Calculated properties

chalcopyrite AlCuSe<sub>2</sub>, p-type transport by r2SCAN + spin-orbit coupling -> maximum power factor divided by relaxation time at 300 K 14 ×10¹⁰ W/(m K² s), maximum power factor divided by relaxation time at 600 K 39 ×10¹⁰ W/(m K² s), maximum power factor divided by relaxation time at 900 K 55 ×10¹⁰ W/(m K² s)
cubic BaZrO3 (Pm-3m), electrons by r2SCAN + spin-orbit coupling -> peak τ-scaled power factor σS²/τ at 300 K under the constraint abs(S) ≥ 100 μV K⁻¹ 13 ×10¹⁰ W/(m K² s)
Ba<sub>3</sub>F<sub>3</sub>N (#11), p-type transport by HSE06 + spin-orbit coupling -> maximum power factor divided by relaxation time at 300 K 11 ×10¹⁰ W/(m K² s), maximum power factor divided by relaxation time at 600 K 16 ×10¹⁰ W/(m K² s), maximum power factor divided by relaxation time at 900 K 18 ×10¹⁰ W/(m K² s)
BaPtSi (#198), p-type transport by HSE06 + spin-orbit coupling -> maximum power factor divided by relaxation time at 300 K 0.64 ×10¹⁰ W/(m K² s), maximum power factor divided by relaxation time at 600 K 2.1 ×10¹⁰ W/(m K² s), maximum power factor divided by relaxation time at 900 K 4.7 ×10¹⁰ W/(m K² s)
SrCuScSe3 (P21/m), electrons by r2SCAN + spin-orbit coupling (remark: The undoped crystal's own electrons and holes change the coefficient by 10 μV/K or more up to 10¹⁸ per cm³ at 600 K and up to 10¹⁹ at 900 K, and the second set's often at heavier doping and lower temperature too. Those values hang on the gap, and on giving electrons and holes the same relaxation time. r2SCAN usually makes a gap too narrow. HSE06 gives these bands a gap of 1.27 eV) -> maximum power factor divided by relaxation time at 300 K 6.7 ×10¹⁰ W/(m K² s), maximum power factor divided by relaxation time at 600 K 13 ×10¹⁰ W/(m K² s), maximum power factor divided by relaxation time at 900 K 18 ×10¹⁰ W/(m K² s)
PRhZr (#62), p-type transport by r2SCAN + spin-orbit coupling (remark: The undoped crystal's own electrons and holes change the coefficient by 10 μV/K or more up to 10²¹ per cm³ at 300 K, up to 10²¹ at 600 K and up to 10²¹ at 900 K, and the second set's often at heavier doping and lower temperature too. Those values, of which some even have their sign reversed, hang on the overlap, and on giving electrons and holes the same relaxation time. r2SCAN can close a real gap. HSE06 gives these bands no gap) -> maximum power factor divided by relaxation time at 300 K 14 ×10¹⁰ W/(m K² s), maximum power factor divided by relaxation time at 600 K 19 ×10¹⁰ W/(m K² s), maximum power factor divided by relaxation time at 900 K 12 ×10¹⁰ W/(m K² s)
SrInAsO (P63mc), electrons by HSE06 + spin-orbit coupling -> maximum power factor divided by relaxation time at 300 K 1.7 ×10¹⁰ W/(m K² s), maximum power factor divided by relaxation time at 600 K 5.7 ×10¹⁰ W/(m K² s), maximum power factor divided by relaxation time at 900 K 12 ×10¹⁰ W/(m K² s)
Li5ReN4 (Pmmn), electrons by r2SCAN + spin-orbit coupling -> maximum power factor divided by relaxation time at 300 K 6.3 ×10¹⁰ W/(m K² s), maximum power factor divided by relaxation time at 600 K 17 ×10¹⁰ W/(m K² s), maximum power factor divided by relaxation time at 900 K 25 ×10¹⁰ W/(m K² s)